{"compound": "PdTlCsCl4", "space_group": "No. 47", "method": "r2SCAN+rVV10", "V/N [Å^3/atom]": 32.8}
{"compound": "SnIn3Au2Cu2", "space_group": "No. 25", "method": "DFT-PBEsol", "V/N [Å^3/atom]": 19.0}